Simulation summary

compound & space group & case & functional & result \\
\hline
Ni3RhGa4 & R3 & - & r²SCAN & crystallographic density D$_x$ 9.07 g cm⁻³; energy above the lowest-energy combination of other phases 37 meV/atom; energy of cohesion 4.29 eV atom⁻¹; N(E$_F$) 0.57 per eV per atom \\
CsAlF4 & P4/mmm & - & r²SCAN & magnetic moment per atom 0.00 μ_B/atom \\
Y2NbRu3 & P63/mmc & - & PBEsol with the coupling to phonons & Sommerfeld coefficient 21.56 mJ/(mol K²) \\
Ru$_3$PaB$_2$ & P6/mmm & - & r²SCAN & crystallographic density D$_x$ 11.81 g cm⁻³; energy of cohesion 6.87 eV atom⁻¹; N(E$_F$) 0.682 per eV per atom \\
LaNBr & C2/m & - & HSE06 & computed energy gap 1.28 eV \\
antimony sulfochloride (SbSCl) & C2/m & - & r²SCAN+D4 & V/N 25.8 Å³ per atom \\
SnPbO$_2$ & P4/nmm & sheet, 2 layers thick & LDA & cleavage energy 0.34 J m⁻² \\
scheelite-type AgTcO4 & I41/a & - & GGA-PBE & formation energy from the elements -1.12 eV atom⁻¹ \\